{"formula": "ScZnInGa", "sg": "Pmmm", "xc": "r2SCAN", "zz component of the Sc electric-field-gradient tensor in its principal axis system [×10²¹ V/m²]": -0.54, "quadrupole asymmetry parameter for scandium": 0.87, "Sc NQCC (absolute value) [MHz]": 2.87, "highest nuclear quadrupole resonance frequency of scandium [MHz]": 0.565, "zz component of the Zn electric-field-gradient tensor in its principal axis system [×10²¹ V/m²]": 2.72, "quadrupole asymmetry parameter for zinc": 0.37}
{"formula": "Na6UO6", "sg": "R-3", "xc": "r2SCAN", "zz component of the Na electric-field-gradient tensor in its principal axis system [×10²¹ V/m²]": -1.56, "quadrupole asymmetry parameter for sodium": 0.84, "Na NQCC (absolute value) [MHz]": 3.93, "highest nuclear quadrupole resonance frequency of sodium [MHz]": 2.18, "zz component of the U electric-field-gradient tensor in its principal axis system [×10²¹ V/m²]": -3.60, "quadrupole asymmetry parameter for uranium": 0.00}
{"formula": "C7H8N2O", "sg": "C2/c", "xc": "r²SCAN+rVV10", "zz component of the O electric-field-gradient tensor in its principal axis system [×10²¹ V/m²]": -15.5, "quadrupole asymmetry parameter for oxygen": 0.17, "O NQCC (absolute value) [MHz]": 9.57, "highest nuclear quadrupole resonance frequency of oxygen [MHz]": 2.85}
{"formula": "TlInAl2Br8", "sg": "R-3", "xc": "r²SCAN+rVV10", "zz component of the Tl electric-field-gradient tensor in its principal axis system [×10²¹ V/m²]": -6.84, "quadrupole asymmetry parameter for thallium": 0.00, "zz component of the In electric-field-gradient tensor in its principal axis system [×10²¹ V/m²]": 0.27, "quadrupole asymmetry parameter for indium": 0.00, "In NQCC (absolute value) [MHz]": 5.11, "highest nuclear quadrupole resonance frequency of indium [MHz]": 0.852}
{"formula": "sodium heptafluoroniobate(V)", "sg": "C2/c", "xc": "r2SCAN", "zz component of the Na electric-field-gradient tensor in its principal axis system [×10²¹ V/m²]": -0.75, "quadrupole asymmetry parameter for sodium": 0.96, "Na NQCC (absolute value) [MHz]": 1.89, "highest nuclear quadrupole resonance frequency of sodium [MHz]": 1.08, "zz component of the Nb electric-field-gradient tensor in its principal axis system [×10²¹ V/m²]": -5.86, "quadrupole asymmetry parameter for niobium": 0.89}
{"formula": "MgPd2Au6", "sg": "P4_2/mnm", "xc": "r2SCAN", "zz component of the Mg electric-field-gradient tensor in its principal axis system [×10²¹ V/m²]": 0.30, "quadrupole asymmetry parameter for magnesium": 0.63, "Mg NQCC (absolute value) [MHz]": 1.45, "highest nuclear quadrupole resonance frequency of magnesium [MHz]": 0.409, "zz component of the Pd electric-field-gradient tensor in its principal axis system [×10²¹ V/m²]": -3.25, "quadrupole asymmetry parameter for palladium": 0.20}
{"formula": "MgSc2NbN4", "sg": "P2/m", "xc": "r2SCAN", "zz component of the Mg electric-field-gradient tensor in its principal axis system [×10²¹ V/m²]": -0.09, "quadrupole asymmetry parameter for magnesium": 0.97, "Mg NQCC (absolute value) [MHz]": 0.428, "highest nuclear quadrupole resonance frequency of magnesium [MHz]": 0.114, "zz component of the Nb electric-field-gradient tensor in its principal axis system [×10²¹ V/m²]": -5.34, "quadrupole asymmetry parameter for niobium": 0.41}
{"formula": "Sc4Rh2Ir", "sg": "R-3m", "xc": "r2SCAN", "zz component of the Rh electric-field-gradient tensor in its principal axis system [×10²¹ V/m²]": -1.84, "quadrupole asymmetry parameter for rhodium": 0.00}
{"formula": "Ta6Cr5Al", "sg": "Immm", "xc": "r2SCAN", "zz component of the Al electric-field-gradient tensor in its principal axis system [×10²¹ V/m²]": 0.23, "quadrupole asymmetry parameter for aluminum": 0.56, "Al NQCC (absolute value) [MHz]": 0.824, "highest nuclear quadrupole resonance frequency of aluminum [MHz]": 0.235}
{"formula": "PbBi2Fe2TiO9", "sg": "Cmm2", "xc": "r²SCAN+U", "zz component of the Fe electric-field-gradient tensor in its principal axis system [×10²¹ V/m²]": -4.74, "quadrupole asymmetry parameter for iron": 0.47, "zz component of the Ti electric-field-gradient tensor in its principal axis system [×10²¹ V/m²]": 1.46, "quadrupole asymmetry parameter for titanium": 0.72, "Ti NQCC (absolute value) [MHz]": 8.73, "highest nuclear quadrupole resonance frequency of titanium [MHz]": 1.77}
{"formula": "LiPbAcTe3", "sg": "P2_1/m", "xc": "r²SCAN+rVV10", "zz component of the Ac electric-field-gradient tensor in its principal axis system [×10²¹ V/m²]": 10.4, "quadrupole asymmetry parameter for actinium": 0.80}
{"formula": "Ta4AlGeC2", "sg": "P-6m2", "xc": "r2SCAN", "zz component of the Al electric-field-gradient tensor in its principal axis system [×10²¹ V/m²]": -4.09, "quadrupole asymmetry parameter for aluminum": 0.00, "Al NQCC (absolute value) [MHz]": 14.5, "highest nuclear quadrupole resonance frequency of aluminum [MHz]": 4.35, "zz component of the Ge electric-field-gradient tensor in its principal axis system [×10²¹ V/m²]": -12.5, "quadrupole asymmetry parameter for germanium": 0.00}